Simulation summary

Calculations on Sr2ZrGeO6 in Fm-3m with r2SCAN + SOC yield a conduction-band spin-splitting coefficient α of 0.00 eV Å.